Computed values

| Formula | Symmetry | Case | Functional | Remark | Result |
|---|---|---|---|---|---|
| C6H12N2S2 | No. 14 | - | r2SCAN+rVV10 shifted to the HSE06 gap | - | b-axis refractive index at 589 nm 1.74; refractive index at 589 nm at 19° to the c axis 1.80; RI at 589 nm (vibration direction 14° from a) 1.87 |
| Mg2Cr2O7 | No. 12 | - | r2SCAN+U | - | CBM effective mass 2.50 mₑ |
| TbPtAl(0 0 1) slab | No. 62 | Tb termination above Pt | DFT (r2SCAN) | - | azimuthally averaged tensile surface stress 2.3 N/m |
| Ca2Mn3O8 | C2/m | - | r2SCAN+U and HSE06 | - | highest polar LO phonon frequency 740 1/cm |
| Ti2Pd2AlSb | No. 122 | substitutional Sn impurity at the Sb site, growth conditions most conducive to defect formation | r2SCAN with HSE06 band edges | - | formation energy at the VBM for charge state 0 0.80 eV; formation energy at the VBM for charge state -1 0.89 eV |
| NaCa2GaCl6 | No. 146 | - | r2SCAN+rVV10 | - | basal-plane hole effective mass 7.8 mₑ; hole mass parallel to the c-axis 3.2 mₑ |
| Cr2FeRhN | No. 25 | - | DFT (r2SCAN) | - | Vzz at the Fe nucleus -3.99 ×10²¹ V/m²; Fe-site field-gradient asymmetry parameter 0.34; Vzz at the Rh nucleus -3.35 ×10²¹ V/m²; Rh-site field-gradient asymmetry parameter 0.24; Vzz at the N nucleus 2.92 ×10²¹ V/m²; N-site field-gradient asymmetry parameter 0.20 |
| AgSb2F12 | No. 2 | - | r2SCAN+rVV10 | - | percent expansion of the a axis for 1% volume expansion 0.51; percent change in lattice parameter b per 1% change in volume 0.35; percentage change in lattice constant c for a volume change of 1% 0.28 |
| HfZrZn2Al | No. 38 | - | DFT (r2SCAN) | metallic, and in good metals electrons carry most of the heat | B/G 1.61; compressional wave velocity 5.15 km/s; transverse sound velocity 3.00 km/s; mean sound speed 3.33 km/s; θD 381 K; amorphous limit of the lattice thermal conductivity 0.92 W/mK |
| HgBeTe2 | No. 115 | - | r2SCAN+rVV10 | - | energy above the ground-state hull 52 meV/atom; E_coh 2.67 eV atom⁻¹; mass density 6.88 g/cm3; SOC-corrected formation energy -0.264 eV atom⁻¹ |
| RbK2GaSb2 | No. 72 | - | r2SCAN+rVV10 | - | mean atomic volume 38.6 Å3/atom |
| Ca2(CN2)F2 | No. 164 | - | DFT (r2SCAN) | - | static relative permittivity 7.1 |
| CsPu(SO4)2 | No. 2 | - | hybrid DFT (HSE06) | - | calculated Eg^dir 3.79 eV |
| Ga2Ge2O7 | No. 12 | lattice fixed to that of Sc2Ge2O7 | DFT (r2SCAN) | - | calculated minimum direct band gap 2.355 eV |
| IrPdZn4 | No. 12 | - | DFT (r2SCAN) | - | calculated band gap including spin-orbit coupling 0.00 eV |
| HfZr2Ni3PdAs4 | No. 6 | - | HSE06 + SOC | - | Seebeck coefficient S of the undoped material in its most conductive direction at 300 K 24 μV/K; Seebeck coefficient S of the undoped material in its most conductive direction at 600 K 34 μV/K; Seebeck coefficient S of the undoped material in its most conductive direction at 900 K 38 μV/K; S (undoped, second-best conducting axis, 300 K) -11 μV/K; S (undoped, second-best conducting axis, 600 K) -23 μV/K; S (undoped, second-best conducting axis, 900 K) -34 μV/K |